Q: What does HSE06 give for the (0 0 1) facet of SrSn2Se3 (Immm) (half a plane of SrSe termination above SnSe, from the bulk band edges)?
A: The surface electron affinity (EA) is 2.11 eV.

Q: What does HISS give for Ba4AgGe (C2/c)?
A: The computed bandgap is 0.00 eV.